Computed values

tetragonal Al$_2$GeSe in I$\bar{4}$2d was studied in EV93, where its directionally averaged hole effective mass (harmonic mean) equals 0.561 mₑ. Within r²SCAN, orthorhombic Ba$_2$Lu$_2$Se$_5$ in Ima2 is found to have a directionally averaged hole effective mass (harmonic mean) of 0.438 mₑ. Within HSE12s, orthorhombic Rb$_3$KCu$_4$O$_4$ in Imm2 (remark: doubtful) is found to have a directionally averaged hole effective mass (harmonic mean) of 0.949 mₑ. Within r2SCAN+D3(BJ), CuScAl4O8 in R3m (remark: doubtful) is found to have a directionally averaged hole effective mass (harmonic mean) of 5.921 mₑ. triclinic Zr$_2$S$_4$Br$_3$Cl in P1 was studied in rVV10, where its directionally averaged hole effective mass (harmonic mean) equals 1.651 mₑ, its G$_H$ equals 13.35 GPa, its Young's modulus (Voigt–Reuss–Hill average) equals 33.87 GPa and its isotropic Poisson ratio (VRH) equals 0.269. triclinic C$_{10}$H$_{12}$O$_8$ in P$\bar{1}$ (at 3 GPa) was studied in BLYP+D3, where its directionally averaged hole effective mass (harmonic mean) equals 3.986 mₑ. monoclinic GaAl$_4$As$_5$ in Cm was studied in r²SCAN, where its directionally averaged hole effective mass (harmonic mean) equals 0.240 mₑ. Rb3LaF6 in C2/m was studied in r²SCAN (remark: doubtful), where its directionally averaged hole effective mass (harmonic mean) equals 4.018 mₑ. orthorhombic Li$_2$HgGeS$_2$Se$_2$ in Fmm2 was studied in HSE06 (remark: doubtful), where its directionally averaged hole effective mass (harmonic mean) equals 0.582 mₑ.